Simulation summary

Calculations on LaNiO2 [P4/mmm] with PBEsol+DMFT yield a largest long-lived d-shell local moment in the paramagnetic state of 0.749 μB, a largest instantaneous d-shell magnetic moment of 1.081 μB and a quasiparticle mass enhancement factor m*/mb of 9.713.
Calculations on hexagonal SrTiSi₃O₉ [P-6c2] with r²SCAN (remark: signs depend on the cell's orientation) yield a piezoelectric stress constant (e22) of -0.07 C/m2.
Calculations on orthorhombic Zn₃B₄O₉ [Cmm2] with HSE06 yield a calculated band gap Eg of 5.64 eV.
Calculations on monoclinic Hf₂ZrTi₃N₆ [C2/m] with HSE06 yield a lowest zone-centre optic mode frequency (negative when imaginary) of -96.04 cm⁻¹.
Calculations on the junction between Zn₀.₇₅Mg₀.₂₅Se₀.₂₅Te₀.₇₅ and Cd₀.₉₃₇₅Mg₀.₀₆₂₅Se₀.₈₁₂₅Te₀.₁₈₇₅, strained to GaSb (110) with HSE06+SOC yield a CBM of Cd₀.₉₃₇₅Mg₀.₀₆₂₅Se₀.₈₁₂₅Te₀.₁₈₇₅ relative to Zn₀.₇₅Mg₀.₂₅Se₀.₂₅Te₀.₇₅ of -0.913 eV, a VBM of Zn₀.₇₅Mg₀.₂₅Se₀.₂₅Te₀.₇₅ relative to Cd₀.₉₃₇₅Mg₀.₀₆₂₅Se₀.₈₁₂₅Te₀.₁₈₇₅ of 0.298 eV, a calculated bandgap of Zn₀.₇₅Mg₀.₂₅Se₀.₂₅Te₀.₇₅ of 1.95 eV and a calculated bandgap of Cd₀.₉₃₇₅Mg₀.₀₆₂₅Se₀.₈₁₂₅Te₀.₁₈₇₅ of 1.34 eV.
With r2SCAN+rVV10, we obtain for triclinic AuSe₆Br₂ [P-1] a mean net atomic charge of Au from Bader analysis of 0.32 e, a mean net atomic charge of Se from Bader analysis of 0.08 e and a mean net atomic charge of Br from Bader analysis of -0.41 e.
With PET-MAD, harmonic, on a structure that the potential relaxed and DFT didn't, we obtain for orthorhombic Ca₂RhSi [Pmc2₁] a wavenumber of the lowest-lying q = 0 optical phonon computed with an ML potential (negative for an unstable mode) of 71 cm⁻¹, a MLIP highest zone-center phonon frequency without the non-analytical correction of 372 cm⁻¹, a lowest phonon frequency at cell-doubling wavevectors from a machine-learning potential (negative if imaginary) of 35 cm⁻¹, a most negative phonon frequency (MLIP, 0 if no imaginary modes) of 0 cm⁻¹, a highest phonon wavenumber calculated with a machine-learning force field of 386 cm⁻¹ and a MLIP-predicted mean phonon wavenumber of 165 cm⁻¹.
Calculations on SnTe2 [P-3m1] with rev-vdW-DF2 yield a calculated band gap Eg of 0.00 eV.